First-principles data

Calculations on the Nb₂CS₂–1L GaS interface with r2SCAN+rVV10 yield an unrelaxed interfacial cleavage energy of 0.265 J/m^2, an interfacial separation d_int of 3.37 Å, a work function Φ of the contact of 5.65 eV and a sheet-induced vacuum level shift of -0.144 eV. Calculations on the Cu(111)–1L MoS₂ interface with r2SCAN+rVV10 yield an unrelaxed interfacial cleavage energy of 1.03 J/m^2, an interfacial separation d_int of 2.31 Å, a work function Φ of the contact of 4.92 eV and a sheet-induced vacuum level shift of -0.204 eV. Calculations on monolayer GeSe on Au(100) with r2SCAN+rVV10 yield an unrelaxed interfacial cleavage energy of 1.13 J/m^2, an interfacial separation d_int of 2.61 Å, a work function Φ of the contact of 5.12 eV and a sheet-induced vacuum level shift of -0.681 eV. With r2SCAN+rVV10, we obtain for the Pd(111)–1L ZrS₂ interface an unrelaxed interfacial cleavage energy of 1.55 J/m^2, an interfacial separation d_int of 2.00 Å, a work function Φ of the contact of 5.30 eV and a sheet-induced vacuum level shift of 0.163 eV.